{"formula": "Ba2RhZrO6", "sg": "Fm-3m", "xc": "DFT-r2SCAN", "net magnetic moment [μB per formula unit]": 1.0}
{"formula": "Sc2PdPt2", "sg": "Ama2", "xc": "DFT-r2SCAN", "magnetic moment per formula unit [μB]": 0.00}